Calculated properties

Calculations on the (201) facet of FeIn intermetallic [P4/mmm] with r²SCAN yield an E_surf of 0.71 J/m².
Calculations on Sr2ZnSbAs [Cmc21] with r2SCAN+rVV10 and r2SCAN yield a centre of the most intense infrared absorption band of 154 cm-1, an intensity of the strongest IR band of 284 km/mol, a total intensity of the IR-active modes of 1118 km/mol and a maximum polar LO phonon wavenumber of 242 cm-1.
With a photovoltaic cell's simulation (drift-diffusion, with HSE06's gap and AMSET on r2SCAN's bands), we obtain for Na3AcBi2Se4S2 [C2/m] (light: 520, lifetime: 1, gap: HSE06, bands: semilocal) a monochromatic cell efficiency η at 520 nm of 40.4 %, a Voc (520 nm laser) of 1.49 V, a zero-bias spectral responsivity (SR) at a laser wavelength of 520 nm of 364 mA/W and a J–V curve fill factor at a laser wavelength of 520 nm of 74 %.
With PET-OMAD-S+D3(BJ) (machine-learned potential), we obtain for La4P4SeS3 [Pmn21] a shear sound speed (polycrystalline) of 2.283 km/s and a Debye temperature (elastic) of 270.1 K.
With r2SCAN+rVV10, we obtain for In3PS3 [Pmn21] (calculated at 300 K) a lattice thermal conductivity along the a axis within a single 100 nm grain of 4.5 W m-1 K-1, a κ_L along b in a single 100 nm grain of 1.1 W m-1 K-1 and a lattice thermal conductivity κ_L of an individual 100 nm crystallite along the c axis of 1.7 W m-1 K-1.
With r2SCAN+U, we obtain for the sodium magnesium cobalt oxide Na2MgCo3O8 [C2/m] a magnetisation μ_0M of 0.076 T.
With HSE06, we obtain for La on Hg's site in Mg2HgTe3 [Cc] a (+/-) CTL above the VBM of 1.79 eV and a (+/-) CTL below the CBM of 0.28 eV.
With r²SCAN, we obtain for Ti6CoN [P-1] a modulus of the nitrogen nuclear quadrupole coupling e²Qq/h of 0.557 MHz and a highest nuclear quadrupole resonance frequency of nitrogen of 0.538 MHz.
With r²SCAN, we obtain for CuPSe [Pnma] a volume-normalized absorption cross section of a small nanosphere in water (400–700 nm) of 9.8 μm²/μm³ and a volume-normalized absorption cross section of a small nanosphere in water (700–1350 nm) of 5.5 μm²/μm³.
Calculations on the yttrium palladium aluminum germanide Y2Pd4AlGe3 [P-4m2] with r²SCAN yield a B_0 of 127 GPa.
With r²SCAN, we obtain for Ba8PdAu2 [C2/m] a shear modulus μ of 6.5 GPa, a Young's modulus (Y) of 17.1 GPa, a lateral contraction ratio ν of 0.31, a theoretical density of 4.92 g/cm3, a bulk modulus (K) of 15.1 GPa and a universal elastic anisotropy (A_U) of 0.63.
With mBEEF, we obtain for ScCuZnAl intermetallic [F-43m] a formation enthalpy of -0.43 eV per atom.